{"compound": "PbCl3", "space_group": "Fm-3m", "method": "LDA", "cell volume V (32 atoms) [Å³]": 1172}
{"compound": "La₂PdAg₂Bi₄ intermetallic", "space_group": "P4/nmm", "method": "r²SCAN+rVV10", "cell volume V [Å³]": 1899, "number of formula units Z": 8, "volume per atom [Å³]": 26.38}
{"compound": "Ra₂TeF₂", "space_group": "P3̄m1", "method": "r²SCANh", "cell volume V (5 atoms) [Å³]": 157.7, "volume per atom [Å³]": 31.54}
{"compound": "CsSb₂F₇", "space_group": "C2", "method": "PBE0", "cell volume V (20 atoms) [Å³]": 436.4}
{"compound": "Hf₃CoPt₂SnSb₂", "space_group": "Imm2", "method": "r²SCAN", "cell volume V (18 atoms) [Å³]": 367.7, "volume per atom [Å³]": 20.43}
{"compound": "V₂O₅ (vanadium pentoxide)", "space_group": "P4/n", "method": "PBE0", "cell volume V (Z = 2) [Å³]": 195.2}
{"compound": "Cu₃VO₄ (copper(I) vanadate)", "space_group": "Pnnm", "method": "r²SCAN+U", "cell volume V (16 atoms) [Å³]": 181.8, "volume per atom [Å³]": 11.36}
{"compound": "BaSrRu₂O₆ (barium strontium ruthenium oxide)", "space_group": "Imm2", "method": "GGA-PBE", "cell volume V (20 atoms) [Å³]": 258.3}
{"compound": "CuAgGa₄As₂Te₄", "space_group": "C222", "method": "GGA-PBEsol", "remark": "doubtful: it relaxed to a cell whose proportions differ from the given one's by over 8%", "cell volume V [Å³]": 635.7, "number of formula units Z": 2}
{"compound": "RhVO₄ (rhodium vanadate)", "space_group": "Cmmm", "method": "GGA-PBE", "cell volume V [Å³]": 123.2, "number of atoms in the cell": 12}
{"compound": "Sc₃In₂N₅ (scandium indium nitride)", "space_group": "I4/mmm", "method": "r²SCAN+D3(BJ)", "cell volume V [Å³]": 235.2, "number of formula units Z": 2, "volume per atom [Å³]": 11.76}
{"compound": "Cs₂TlFeF₆ (cesium thallium iron fluoride)", "space_group": "Fm3̄m", "method": "PBE+U", "cell volume V (40 atoms) [Å³]": 824.4}
{"compound": "Sr₁₆Ni₁₅CoO₄₈ (strontium nickel cobalt oxide)", "space_group": "Cm", "method": "r²SCAN+U", "cell volume V (Z = 2) [Å³]": 1928}
{"compound": "AlInSb₂ (aluminum indium antimonide)", "space_group": "P4̄m2", "method": "GGA-PBEsol", "cell volume V [Å³]": 126.9, "number of formula units Z": 1, "volume per atom [Å³]": 31.72}
{"compound": "chalcopyrite silver indium sulfide", "method": "r²SCAN", "cell volume V [Å³]": 393.9, "number of atoms in the cell": 16, "volume per atom [Å³]": 24.62}
{"compound": "BaV₃Au intermetallic", "space_group": "P4/nmm", "method": "r²SCAN", "cell volume V (Z = 2) [Å³]": 222.0}